First-principles data

1. amorphous 34.2Ta₂O₅-65.8HfO₂ (mol%): r²SCAN+rVV10 (remark: a learned potential made the glass; this method failed its lab check; its conductivities tend to be low) κ at 300 K in the Allen-Feldman model 0.755 W m-1 K-1, 300 K thermal diffusivity 0.316 mm²/s
2. Sr2Mo3WS12 in C2: DFT (r2SCAN) formation energy per atom -0.96 eV per atom
3. Rb3KCu2Sb2 in Pm: r²SCAN+rVV10 magnitude of C_Q(Cu) 44.5 MHz, highest zero-field quadrupole resonance frequency of the Cu nuclei 22.3 MHz
4. AgAuCl6 in C2/m: r²SCAN+rVV10 theoretical E_g^dir 0.82 eV, theoretical band gap including spin-orbit coupling 0.81 eV
5. Mg₂Mn₅Se₂Te₅ in R3m, #160: SevenNet-0 (machine-learned potential) (remark: not the ground state) formation energy per atom -0.41 eV per atom
6. Ti3GaC2 in P63/mmc: DFT (r2SCAN) mean atoms-in-molecules (AIM) basin volume for Ti 9.0 Å^3, mean atoms-in-molecules (AIM) basin volume for Ga 22.1 Å^3, mean atoms-in-molecules (AIM) basin volume for C 12.9 Å^3
7. BaPdIn3 in Cmcm: DFT (r2SCAN) mean atoms-in-molecules (AIM) basin volume for Ba 28.1 Å^3, mean atoms-in-molecules (AIM) basin volume for Pd 26.1 Å^3, mean atoms-in-molecules (AIM) basin volume for In 27.1 Å^3
8. MgBe₂Se₃ in Cc, #9, electrons: HSE06 + spin-orbit coupling maximum PF/τ at 300 K with a Seebeck coefficient of at least 100 μV/K in magnitude 2.7 ×10¹⁰ W/(m K² s), maximum PF/τ at 600 K with a Seebeck coefficient of at least 100 μV/K in magnitude 19 ×10¹⁰ W/(m K² s)
9. Bi₂O₂S in Pnnm, #58, holes: HSE06 + spin-orbit coupling Seebeck coefficient at 600 K and a carrier concentration of 1e+18 cm⁻³ 714 uV/K, Seebeck coefficient at 600 K and a carrier concentration of 1e+19 cm⁻³ 516 uV/K, Seebeck coefficient at 600 K and a carrier concentration of 1e+20 cm⁻³ 324 uV/K, Seebeck coefficient at 600 K and a carrier concentration of 1e+21 cm⁻³ 179 uV/K
10. Ti₄Al₂ON in P3̄m1, #164: DFT (r2SCAN) elastic shear modulus 116 GPa, Young modulus 283 GPa, Poisson's ratio 0.22, theoretical density 4.41 g/cm³, inverse volume compressibility 167 GPa, universal elastic anisotropy index 0.08
11. ScInSe₂ in R3m, #160, electrons: r²SCAN + spin-orbit coupling (remark: The undoped crystal's own electrons and holes change the coefficient by 10 μV/K or more up to 10¹⁹ per cm³ at 300 K, up to 10²⁰ at 600 K and up to 10²⁰ at 900 K, and the second set's often at heavier doping and lower temperature too. Those values hang on the gap, and on giving electrons and holes the same relaxation time. r2SCAN usually makes a gap too narrow. HSE06 gives these bands a gap of 0.36 eV) Seebeck coefficient at 300 K and a carrier concentration of 1e+18 cm⁻³ -46 uV/K, Seebeck coefficient at 300 K and a carrier concentration of 1e+19 cm⁻³ -230 uV/K, Seebeck coefficient at 300 K and a carrier concentration of 1e+20 cm⁻³ -140 uV/K, Seebeck coefficient at 300 K and a carrier concentration of 1e+21 cm⁻³ -43 uV/K
12. Ag₇PSe₆ in P2₁3, #198: DFT (r2SCAN) distance to the convex hull 0.0 meV per atom, cohesive energy E_c 2.93 eV per atom, theoretical density 6.59 g/cm³